- Cu4SnP10 (space group R3m): r2SCAN (remark: signs depend on the cell's orientation) ionic Pockels coefficient r13 -1.19 pm/V, ionic Pockels coefficient r22 0.56 pm/V, ionic Pockels coefficient r51 -0.51 pm/V, ionic Pockels coefficient r33 0.48 pm/V
- wurtzite zinc telluride (space group P6_3mc): r2SCAN and r2SCAN+rVV10 (remark: signs depend on the cell's orientation) ionic Pockels coefficient r33 -0.17 pm/V, ionic Pockels coefficient r13 0.31 pm/V, ionic Pockels coefficient r51 0.21 pm/V